We ran r2SCAN+SOC on Ti2MnSi2 [Immm] and found that its magnetic anisotropy constant K is 0.083 MJ/m³ and its MAE is 0.037 meV per magnetic atom.
When NaHCl2 [Pnnm] (+3% uniaxial strain along [010]) is calculated with G0W0+BSE, the binding energy of the lowest Q = 0 exciton is 0.997 eV, the first bright exciton energy EX is 7.288 eV and the refractive index at λ = 589 nm from the Bethe–Salpeter equation is 1.644.
When PaAs2 [P4/nmm, no. 129] is calculated with r2SCAN meta-GGA, the Re εr at 633 nm wavelength is 13 and the ε″(633 nm) is 26.
When YBiPdSe3 [Cmcm, no. 63] is calculated with r2SCAN+rVV10, the imaginary part of the interband dielectric function at 3 eV is 12 and the imaginary part of the interband dielectric function at 5 eV is 8.8.
We ran DFT (PBEsol) on ScInN2 [C2/m] and found that its heat of formation is -0.94 eV atom⁻¹.
We ran r2SCAN meta-GGA on NdMn2Ge2 [I4/mmm, no. 139] and found that its elastic stiffness constant C11 is 159 GPa, its elastic stiffness constant C12 is 42.1 GPa, its elastic stiffness constant C13 is 49.1 GPa, its elastic stiffness constant C33 is 144 GPa, its elastic stiffness constant C44 is 58.3 GPa and its elastic stiffness constant C66 is 54.6 GPa.
When Ba2AgF6 [Cmce, no. 64] is calculated with r2SCAN meta-GGA, the onset of opposite-spin states below the top of the valence band is 0.24 eV and the onset of opposite-spin states above the bottom of the conduction band is 3.63 eV.
We ran r2SCAN+SOC on CaBiCuS3 [P2_1/m, no. 11] (remark: The undoped crystal's own electrons and holes change the coefficient by 10 μV/K or more up to 10¹⁹ per cm³ at 600 K and up to 10²⁰ at 900 K, and the second set's often at heavier doping and lower temperature too. Those values, of which some even have their sign reversed, hang on the gap, and on giving electrons and holes the same relaxation time. r2SCAN usually makes a gap too narrow. HSE06 gives these bands a gap of 1.22 eV) and found that its lowest principal conductivity over scattering time at room temperature without doping is 2.6e-06 ×10¹⁸ per Ω m s, its lowest principal conductivity over scattering time at 600 K without doping is 0.0017 ×10¹⁸ per Ω m s and its lowest principal conductivity over scattering time at 900 K without doping is 0.020 ×10¹⁸ per Ω m s.
We ran DFT (PBEsol) on Sr2HgAsSb [Cmc2_1, no. 36] (+1% equibiaxial strain in (001)) and found that its E(ε) − E(0) is 1.405 meV per atom and its mean biaxial stress (tension positive) is 0.817 GPa.
We ran r2SCAN meta-GGA on Ti2ZnO [Cmcm, no. 63] and found that its elastic stiffness constant C44 is 52.8 GPa, its elastic stiffness constant C55 is 97.7 GPa and its elastic stiffness constant C66 is 94.4 GPa.
When Bi2Ti2O7 [C2/m, no. 12] is calculated with r2SCAN meta-GGA, the energy above the convex hull is 47 meV per atom, the atomization energy per atom is 5.46 eV atom⁻¹, the ρ is 6.47 g/cc and the ΔHf (incl. SOC) is -2.295 eV atom⁻¹.
When Co3MnO8 [R-3m, no. 166] is calculated with r2SCAN+U+rVV10, the constant-volume specific heat capacity at 298 K is 0.561 J g⁻¹ K⁻¹.
We ran MACE-MPA-0 (machine-learned potential) on Pr2Ti2O5S2 [I4/mmm, no. 139] and found that its heat of formation is -2.99 eV atom⁻¹.
We ran r2SCAN+rVV10 on TlYBr4 [C2/m, no. 12] and found that its 6s-projected electron count per Tl site in the occupied bands is 2.0, its centroid of the occupied Tl 6s PDOS (E_VBM = 0) is -3.44 eV, its 6p-projected electron count per Tl site in the occupied bands is 0.8, its 4d-projected electron count per Y site in the occupied bands is 1.6, its 4p-projected electron count per Br site in the occupied bands is 5.4 and its centroid of the occupied Br 4p PDOS (E_VBM = 0) is -1.93 eV.
We ran r2SCAN meta-GGA on YbGa4 [I4/mmm, no. 139] and found that its ρλ along the worst axis is 46.8 ×10⁻¹⁶ Ω m².
We ran r2SCAN meta-GGA on Ni6AuZnN2 [Fm-3m] and found that its d(log moment)/d(log volume) is 8.81 and its modulus of hydrostatic compression is 221 GPa.
When Rb3TaTe4 [I-43m, no. 217] is calculated with HSE06 hybrid DFT, the atomic volume is 44.3 Å³ per atom.
We ran r2SCAN meta-GGA on SrNi2Al3 [Cmcm] and found that its absorption cross section per particle volume (C_abs/V) for a small sphere immersed in water, 400 to 700 nm is 17 μm²/μm³ and its absorption cross section per particle volume (C_abs/V) for a small sphere immersed in water, 700 to 1350 nm is 7.5 μm²/μm³.
When ZrTa3AlSn [Amm2] (2 + 2 superlattice) is calculated with r2SCAN meta-GGA, the atomic volume is 19.1 Å³ per atom.
We ran revTPSS on YB4 [P4/mbm] and found that its magnetization M is 0.00 μB per atom.
We ran r2SCAN meta-GGA on Mg2Al4Si5O18 [Cccm] and found that its K0 is 133 GPa. In the lab, Mg2Al4Si5O18 (cordierite) shows a bulk modulus of 117 GPa (ceramic, derived from measured Young's and shear moduli, 97% dense, resonance).
We ran r2SCAN+rVV10 on a cubic Li2Se(111)/rhombohedral Ga2O3(0001) junction and found that its work of separation W_sep is 1.38 J/m2, its shortest interfacial contact distance is 1.89 angstrom and its interfacial dipole is -1.06 eV.
When Cs2CrCl5·4H2O [C2/c, no. 15] is calculated with r2SCAN+U, the Vzz at the Cs nucleus is -1.59 ×10²¹ V/m², the asymmetry parameter of the electric field gradient at Cs is 0.31, the magnitude of the Cs quadrupole coupling constant is 0.132 MHz, the highest ν_NQR(Cs) is 0.028 MHz, the Vzz at the Cr nucleus is 1.12 ×10²¹ V/m² and the asymmetry parameter of the electric field gradient at Cr is 0.89.
When a (100)-oriented film of Mg3Hf2TiN6 (thickness t ≈ 13 Å (ordered-cell indices)) is calculated with PBEsol+DMFT, the computed VBM–CBM gap is 1.75 eV.
When C12H4I4O2S4 [P-1, no. 2] (at 2 gigapascals) is calculated with DFT-LDA, the computed VBM–CBM gap is 0.00 eV.
When Hf10AuSn7 [P-31m, no. 162] is calculated with r2SCAN meta-GGA, the Fermi-level DOS projected onto Hf 5d orbitals (per eV per Hf atom) is 0.80, the Fermi-level DOS projected onto Au 5d orbitals (per eV per Au atom) is 0.10, the Fermi-level DOS projected onto Sn 5s orbitals (per eV per Sn atom) is 0.012 and the Fermi-level DOS projected onto Sn 5p orbitals (per eV per Sn atom) is 0.12.
When NaAgBr6 [R-3] is calculated with DFT (PBEsol), the wavenumber of the lowest-lying optical phonon at the Brillouin zone centre (negative if imaginary) is -29.68 cm^-1.
We ran r2SCAN+rVV10 on melt-quenched amorphous 69.9ZnO-7.5Al2O3-14SiO2-8.6SnO2 (mol%) (remark: a learned potential made the glass) and found that its mass density is 4.89 g/cc.
We ran r2SCAN meta-GGA on FeB2 [P6_3/mmc, no. 194] and found that its Re εr at 633 nm wavelength is 12 and its ε″(633 nm) is 19.
When SnF3 [Fm-3m, no. 225] is calculated with HSE06 hybrid DFT, the smallest HSE06 direct gap between the first and second conduction bands near the band edge (up to 5 eV) is 2.61 eV.
We ran AM05 on MoPd3 [R-3m, no. 166] and found that its computed VBM–CBM gap is 0.00 eV.
We ran G0W0@r2SCAN on ScC [Pnma, no. 62] and found that its G0W0 electron lifetime at 2 eV is 4.1 fs, its electron λ_inel (2 eV, G₀W₀) is 1.3 nm and its electron λ_inel (5 eV, G₀W₀) is 0.3 nm.